First-principles data

Q: What does r2SCAN give for Rh5VZr6 (Immm)?
A: The net magnetic moment is 2.42 μB/formula unit.

Q: What does r2SCAN give for Ti2LuNaO6 (Pmn2_1)?
A: The net magnetic moment is 0.00 μB/formula unit.

Q: What does r²SCAN+rVV10 give for NaInSb (P-3m1)?
A: The net magnetic moment is 0.00 μB/formula unit.

Q: What does r2SCAN give for W3Ta3Cs2Te4S8 (Pmm2)?
A: The net magnetic moment is 0.00 μB/formula unit.

Task: estimate the r2SCAN result for VAlN2 (R-3m).
Answer: net magnetic moment 0.00 μB/formula unit

Q: What does r2SCAN give for SnZrO4 (I4_1md)?
A: The net magnetic moment is 0.00 μB/formula unit.

Q: What does PBEsol give for CsRuHgAs (P4/nmm)?
A: The net magnetic moment is 0.00 μB/formula unit.

Q: What does r2SCAN give for NiPt2 (Immm)?
A: The net magnetic moment is 1.73 μB/formula unit.

Task: estimate the HSE06 result for NiCo3AgNb (R3m) (remark: doubtful: the cells may be in different spin or electronic states, so their differences needn't come from the stated change; another spin order may be lower).
Answer: net magnetic moment 5.31 μB/formula unit

Task: estimate the r²SCAN+rVV10 result for Co2LaGeP (I4mm).
Answer: net magnetic moment 1.68 μB/formula unit

Task: estimate the PBEsol+SOC result for BiNi2 (Fd-3m) (remark: another spin order may be lower).
Answer: net magnetic moment 0.69 μB/formula unit

Q: What does PBE give for orthorhombic CsSnBr3 (Pnma)?
A: The net magnetic moment is 0.00 μB/formula unit.

Q: What does mTASK give for Gd3Ga5O12 (Ia-3d) (remark: other calculations of this phase find no net moment)?
A: The net magnetic moment is 21.0 μB/formula unit.

Q: What does r2SCAN give for Na3SbS4 (R3c)?
A: The net magnetic moment is 0.00 μB/formula unit.

Q: What does r2SCAN give for ZnCuMo2O8 (P-1) (remark: another spin order may be lower)?
A: The net magnetic moment is 1.00 μB/formula unit.

Task: estimate the SCAN result for B2 CoFe (Pm-3m).
Answer: net magnetic moment 4.84 μB/formula unit

Q: What does r²SCAN+rVV10 give for Sn2ZnY (P4/nmm)?
A: The net magnetic moment is 0.00 μB/formula unit.

Task: estimate the r²SCAN+U result for CaCu3Ga2Ru2O12 (Pn-3).
Answer: net magnetic moment 3.0 μB/formula unit

Q: What does r²SCANh give for Ta2TiON4 (Pmma)?
A: The net magnetic moment is 0.00 μB/formula unit.

Task: estimate the r2SCAN result for CrCuAgF6 (P4_2nm) (remark: another spin order may be lower).
Answer: net magnetic moment 2.00 μB/formula unit

Q: What does r2SCAN give for Ti2Hf5N8 (C2/m)?
A: The net magnetic moment is 0.00 μB/formula unit.

Task: estimate the r2SCAN result for NaIn3P2Te2 (P-4m2).
Answer: net magnetic moment 0.00 μB/formula unit

Task: estimate the HSE06+D3 result for chalcopyrite InAuTe2.
Answer: net magnetic moment 0.00 μB/formula unit

Task: estimate the r²SCAN+rVV10 result for WSnO4 (Pnna).
Answer: net magnetic moment 0.00 μB/formula unit